Q: What does r2SCAN+U give for NaCd2MoF8 (No. 65)?
A: The formation enthalpy is -2.67 eV/atom.

Task: estimate the HSE06 result for TiMg2 (No. 191).
Answer: formation enthalpy 0.31 eV/atom

Task: estimate the r2SCAN result for Cs4Y2O4(O2) (No. 12).
Answer: formation enthalpy -2.23 eV/atom

Task: estimate the r2SCAN result for RbNaTlF3 (No. 11).
Answer: formation enthalpy -2.51 eV/atom

Task: estimate the r2SCAN result for CuHg2InS4 (No. 31).
Answer: formation enthalpy -0.42 eV/atom

Q: What does HSE06 give for NiAgAu2In2 (No. 156)?
A: The formation enthalpy is -0.11 eV/atom.

Q: What does r2SCAN give for Ta2WRh (P4/mmm)?
A: The formation enthalpy is -0.28 eV/atom.

Q: What does r2SCAN+rVV10 give for Cu5AlTe4 (No. 121)?
A: The formation enthalpy is -0.04 eV/atom.